Computed values

1. TiOCl (Pmmn), sheet, 1 layer: r²SCAN+D3(BJ) energy of cleavage 0.29 J m-2
2. Ba2AuBi6 (Fm-3m): r²SCAN D_calc 9.33 g/cc, formation energy ΔEcp relative to the most competing phases 123 meV/atom, atomization energy per atom 2.81 eV/atom, D(EF) 0.44 per eV per atom
3. ThCr2Si2-type LaCo₂Si₂, (001) facet: RPBE DFT (RPBE) adsorption energy for H* -0.29 eV, DFT (RPBE) adsorption energy for N* -1.29 eV, DFT-RPBE ΔΔE_ads(H − N) 1.00 eV
4. L12 Ni₃Si, +1.6% uniaxial strain along [111]: PET-MAD-S 1.6 (machine-learned potential) softest optical mode frequency at q = 0 (negative if unstable) 198.4 1/cm
5. D022 TiAl₃, at 9 GPa: GGA-PBE softest optical mode frequency at q = 0 (negative if unstable) 218.5 1/cm
6. MnZrF₆ (P6₃/mmc): r²SCAN D_calc 3.10 g/cc, atomization energy per atom 5.36 eV/atom [experimental value: MnZrF6 (cubic, ordered ReO3 type, Fm-3m): density = 3.177 g/cm³ (X-ray density)]
7. cubic KBH₄ (F-43m): r²SCAN ΔEf -0.45 eV/atom [experimental value: formation enthalpy = -227 kJ/mol (cubic, 298 K)]
8. HfGeO₄ (I-4m2), (100) facet, 7.7 Å film: GGA-PBE (remark: doubtful: it includes the strain energy of another functional's geometry) surface energy 0.88 J m-2
9. BaGaBi (P-3m1): r²SCAN+rVV10 ΔEf -0.73 eV/atom
10. LaIrSb (Pnma), (101) facet: RPBE RPBE energy of CH₄ fragments coadsorbed on neighboring sites 0.62 eV
11. NiRuOF₆ (Cm): r²SCAN+U average volume per atom 13.9 Å^3/atom
12. U₃O₈ (Ama2): r²SCAN+U ΔEf -3.37 eV/atom [experimental value: U3O8 (Amm2): formation enthalpy = -3536 kJ/mol (298 K, combustion calorimetry)]